Formula  Symmetry  Functional  Result
ZrIrSn  P-62m  r²SCAN  absorption of a small sphere in water (400 to 700 nm) 8.6 μm²/μm³; absorption of a small sphere in water (700 to 1350 nm) 3.5 μm²/μm³
Li4Br3F  Pmn21  HSE  computed band gap 6.0 eV